Ce5Al [P6/mmm] by r²SCAN -> closest Ce–Ce contact distance 2.93 angstrom, distance between the nearest cerium and aluminum atoms 3.32 angstrom
Zr2Ir2BiAs [Pm] by r²SCAN -> hole effective mass along the b axis 0.36 m0, hole mass 18° off the bc-plane normal 0.57 m0, m* of holes at 18° from the c-axis 1.1 m0
Hf2PdPtSn2 [Pm] by r²SCAN -> hole effective mass at 4 degrees from the direction perpendicular to the ab plane 0.69 m0, hole mass transverse to that direction 0.65 m0
ZnBeSe2 [Pna21], at a temperature of 600 K by r²SCAN -> median mean free path Λ of thermal energy carriers 67 nm, median group velocity vg of the heat carriers 2.5 km/s, κ-weighted median phonon relaxation time 26 ps
TbCd3 [P63/mmc] by r²SCAN -> elastic stiffness constant C11 84.1 GPa, elastic stiffness constant C12 62.2 GPa, elastic stiffness constant C13 40.4 GPa, elastic stiffness constant C33 126 GPa, elastic stiffness constant C44 28.3 GPa
half-Heusler HoNiBi, electrons in the conduction band by HSE -> absolute Seebeck coefficient S(T = 300 K) at doping level N = 1e+18 cm⁻³ -544 μV/K, absolute Seebeck coefficient S(T = 300 K) at doping level N = 1e+19 cm⁻³ -374 μV/K, absolute Seebeck coefficient S(T = 300 K) at doping level N = 1e+20 cm⁻³ -182 μV/K, absolute Seebeck coefficient S(T = 300 K) at doping level N = 1e+21 cm⁻³ -44 μV/K
Mg6TiO8 [Fm-3m], Ti vacancy by r2SCAN with HSE06 band edges (remark: further charges may be stable) -> number of unpaired electrons (q = -2) 2, number of unpaired electrons (q = -3) 1, number of unpaired electrons (q = -4) 0.00
barium nickel tantalate [P-3m1], (0001)-oriented surface, a half layer of Ni termination above Ba, from the bulk band edges by r2SCAN+U -> surface ionization potential (IP) 4.64 eV
InYSn2 [P4/mmm] by GGA-PBEsol -> average DOS within approximately ±0.2 eV of the Fermi level 0.424 states/eV per atom, Voigt–Reuss–Hill shear modulus 23.01 GPa, VRH-averaged elastic modulus E 61.73 GPa, single-crystal elastic constant C11 87.29 GPa, single-crystal elastic constant C12 53.29 GPa, single-crystal elastic constant C13 56.18 GPa
Tl5FeCl8 [F-43m] by HSE -> largest absolute integrated magnetization in any Fe atomic sphere 3.92 μ_B, largest absolute integrated magnetization in any Cl atomic sphere 0.14 μ_B
NbSe4 [P4/mcc] by r²SCAN -> ρλ product along the least favorable axis 61.5 ×10⁻¹⁶ Ω m²
germanium-silicon-selenium glass (31 at.% Ge, 35 at.% Si and 34 at.% Se) by r2SCAN+rVV10 (remark: a learned potential made the glass) -> harmonic specific heat at 100 K 0.228 kJ/(kg K), harmonic specific heat at 150 K 0.294 kJ/(kg K), harmonic specific heat at 200 K 0.335 kJ/(kg K), harmonic specific heat at 250 K 0.360 kJ/(kg K), harmonic specific heat at 300 K 0.376 kJ/(kg K), harmonic specific heat at 400 K 0.394 kJ/(kg K)
YZnAsO [R-3m], at 600 K by r²SCAN -> cubic anharmonic force as a percentage of the harmonic force at classical thermal displacements 26, percentage share of four-phonon interactions in the scattering of heat-conducting phonons 14, wave-like tunneling share of κL in percent 10
Li2PtAu5 [I4/mmm] by r²SCAN -> imaginary dielectric function ε2 (interband only) at 3 eV 9.6, imaginary dielectric function ε2 (interband only) at 5 eV 5.0
AuSbS2 [P-1] by r2SCAN+rVV10 -> average atomic basin volume of gold from Bader analysis 27.2 Å^3, average atomic basin volume of antimony from Bader analysis 24.9 Å^3, average atomic basin volume of sulfur from Bader analysis 25.0 Å^3
Sc2Ni3Pt3 [Pmmm] by r²SCAN -> principal component of the electric field gradient at the scandium site 0.99 ×10²¹ V/m², Sc quadrupolar asymmetry parameter ηQ 0.85, modulus of the scandium nuclear quadrupole coupling e²Qq/h 5.29 MHz, highest nuclear quadrupole resonance frequency of scandium 1.05 MHz
Ba2Sb2As [Immm] by r2SCAN+rVV10 -> elastic stiffness constant C44 23.7 GPa, elastic stiffness constant C55 27.6 GPa, elastic stiffness constant C66 19.0 GPa
K2MgH4 [I4/mmm] by r²SCAN -> average on-site force constant of K 39 N/m, average on-site force constant of Mg 108 N/m, average on-site force constant of H 43 N/m
ilmenite CdSnO3 [R-3] by PET-OMat-S (machine-learned potential) -> volume per atom 13.6 Å3/atom
BaCu2S2 [I41/amd] by r²SCAN -> effective mass of conduction electrons within the a–b plane 0.30 m0, electron m* (∥ c) 0.77 m0
platinum diselenide [R-3m], at a temperature of 600 K by r2SCAN+rVV10 -> cubic anharmonic force as a percentage of the harmonic force at classical thermal displacements 20, percentage share of four-phonon interactions in the scattering of heat-conducting phonons 10, wave-like tunneling share of κL in percent 0.00
LiMgPt2Al2 [P-3m1] by r²SCAN -> modulus of rigidity 73 GPa, modulus of elasticity in tension 184 GPa
amorphous Si0.6Nd0.4O1.8 on 4H-SiC by r²SCAN (remark: a learned potential made the glass) -> density ρ of the insulating film 4.21 g/cc, optical permittivity of the dielectric 2.89
TiWRu3Co3 [P-4m2], neutral Co vacancy (next to 2 Co, 6 Ru, 2 Ti and 2 W), 32-atom cell, from the pure elements by GGA-PBEsol -> defect formation enthalpy ΔHf 2.41 eV